Calculated properties

compound  space group  system  functional  result
Cu2GaAlSe4  I-4  +1.8% shear strain between [110] and [001]  DD-r2SCANH  calculated direct gap Eg,dir 1.810 eV
Ca2Zn2SeS3  C2  -  HSE06  calculated direct gap Eg,dir 3.280 eV; directionally averaged hole effective mass (harmonic mean) 0.685 m_0
LaGe₂TaO₈  I-4m2, tetragonal  -  HSE06  calculated direct gap Eg,dir 4.926 eV
AlBAs2  P-4m2  +1% biaxial strain in the (001) plane, other dimensions held  WC  calculated direct gap Eg,dir 0.665 eV